Simulation summary

1. smithsonite (ZnCO3) (space group R-3c), (01-18) surface, ending in O over ZnCO, from the bulk band edges: r²SCAN surface electron affinity 2.8 eV
2. rock-salt YN (space group Fm-3m), (100) surface, ending in YN over YN, from the bulk band edges: HSE surface electron affinity 2.6 eV
3. Cu2HgSiSe4 (space group I-42m), (101) surface, ending in half a plane of Hg over Se, from the bulk band edges: HSE surface electron affinity 4.4 eV
4. cesium gallium telluride (CsGaTe2) (space group C2/c), (001) surface plane, terminated by 2 Te, with Cs beneath, from the bulk band edges: r2SCAN+rVV10 surface electron affinity 2.5 eV
5. Ba2CaSi2O6 (space group R-3m), (01-15) surface, ending in BaO over SiO2, from the bulk band edges: HSE surface electron affinity 1.0 eV
6. silver cadmium aluminum selenide (AgCd2AlSe4) (space group I-42m), (101) surface plane, terminated by a half layer of Ag, with Se beneath, from the bulk band edges: r2SCAN+rVV10 surface electron affinity 4.6 eV
7. NaSr3TaO6 (space group R-3c), (01-12) surface, ending in half a plane of NaSr over O, from the bulk band edges: r²SCAN surface electron affinity -1.2 eV
8. tantalum rhodium antimonide (Ta4Rh5Sb5) (space group I-4), (312) surface plane, RhSb-terminated, with Ta4Rh3Sb4 beneath, from the bulk band edges: r²SCAN surface electron affinity 3.6 eV
9. Ba2 F4 O3 W1 (space group Cc), (010) surface plane, BaO-terminated, with F beneath, from the bulk band edges: HSE surface electron affinity 3.3 eV
10. CsAl(NH2)4 (space group P4/n), (101) surface, ending in H (out of 3 H) over 2 H (out of NH2), N, N (out of NH2), 2 H (out of 3 H) and H, from the bulk band edges: HSE surface electron affinity 0.3 eV
11. half-Heusler HfPdSn (space group F-43m), (111) surface plane, Hf-terminated, with Pd beneath, from the bulk band edges: r²SCAN surface electron affinity 3.2 eV
12. barium palladium fluoride (BaPdF4) (space group I4/mcm), (112) surface plane, F-terminated, with 2 F beneath, from the bulk band edges: r²SCAN surface electron affinity 4.6 eV
13. Ga1 Ge1 O3 (space group P-31m), (10-11) surface plane, O-terminated, with Ga beneath, from the bulk band edges: HSE surface electron affinity 3.4 eV
14. post-perovskite MgGeO3 (space group Cmcm), (001) surface, ending in O over Ge, from the bulk band edges: HSE surface electron affinity 4.4 eV
15. Ge4 Si1 Sn1 (space group Cm), (010) surface plane, 4.1 Å thick hydrogen-passivated film: HSE12s surface electron affinity 2.7 eV
16. zircon-type YAsO4, (110) surface plane, terminated by 2 O, with YAs beneath, from the bulk band edges: HSE surface electron affinity 3.1 eV
17. fluorite-type PbF2, (110) surface plane, PbF2-terminated, with PbF2 beneath, from the bulk band edges: HSE surface electron affinity 1.3 eV
18. barium strontium iridium oxide (Ba3SrIrO6) (space group R-3c), (02-21) surface plane, O-terminated, with BaSrO (out of BaSrO2) and O beneath, from the bulk band edges: r²SCAN surface electron affinity 2.3 eV
19. strontium manganese oxide (Sr2Mn2O5) (space group Pbam), (110) surface plane, MnO-terminated, with Sr beneath, from the bulk band edges: HSE surface electron affinity 1.9 eV
20. KH2PO2 (space group C2/c), (001) surface, ending in H over O, from the bulk band edges: HSE surface electron affinity 0.2 eV
21. calcium titanium oxide (CaTi5O11) (space group Pnma), (110) surface plane, O-terminated, with a half layer of Ti, 3 O, Ti, O, CaO2, Ti, a half layer of Ti, O, 2 O, Ti and O beneath, from the bulk band edges: r²SCAN surface electron affinity 4.1 eV
22. yttrium lutetium sulfide (YLuS3) (space group Cmcm), (110) surface plane, 7.1 Å slab: HSE surface electron affinity 3.7 eV
23. FeVO4·H2O (space group P-1), (001) surface plane, O-terminated, with O and FeH2 beneath, from the bulk band edges: HSE surface electron affinity 4.6 eV
24. rubidium lithium bismuth chloride (RbLi2BiCl6) (space group R-3), (11-20) surface plane, 13.1 Å slab: EV93 (remark: doubtful: the cells may differ in a second way, such as a distortion that only some of them made, so their differences needn't come from the stated change) surface electron affinity 3.2 eV
25. Zn2In2O5 (space group R3m), (11-20) surface, 6.9 Å film: HSE surface electron affinity 4.2 eV